Computed values

[r²SCAN] NaAl(SO4)2 (space group C2/m): hole eff. mass (31° from c) = 1.5 m₀, b-axis hole mass mh,b = 1.5 m₀, hole effective mass at 31° from the normal to the bc plane = 22 m₀
[r²SCAN] Ba2InSnO6 (space group Fm-3m): absolute local spin moment on O including SOC = 0.17 μ_B, total spin magnetic moment with spin-orbit coupling = 1.00 μB per formula unit
[r²SCAN] ZrRhIrIn (space group F-43m): R at λ = 450 nm = 46 %, R at λ = 550 nm = 39 %, R at λ = 633 nm = 49 %, R at λ = 650 nm = 50 %
[r²SCAN] CaCN2 (space group R-3m): slope of Eg versus pressure = 44.3 meV/GPa, computed change in band gap per unit volumetric strain = -3.11 eV, B = 70.2 GPa